{"formula": "La₂OSe₂", "sg": "Ibam, orthorhombic", "xc": "r²SCAN", "absolute value of eQV_zz/h at the oxygen nucleus [MHz]": 0.233, "O NQR frequency ν_NQR (highest line) [MHz]": 0.069, "electric field gradient (EFG) V_zz at selenium nuclei [×10²¹ V/m²]": 4.64, "EFG asymmetry (Se)": 0.49}